{"compound": "CsNbBr6", "space_group": "C2/c, No. 15", "method": "r²SCAN+rVV10", "Nb–Br nearest-neighbor distance [angstrom]": 2.52, "Cs–Br nearest-neighbor distance [angstrom]": 3.72}
{"compound": "Li3Fe2GaO6", "space_group": "P-3m1, No. 164", "method": "r²SCAN+U", "Ga–O nearest-neighbor distance [angstrom]": 2.01, "Fe–O nearest-neighbor distance [angstrom]": 2.03, "Li–O nearest-neighbor distance [angstrom]": 2.14}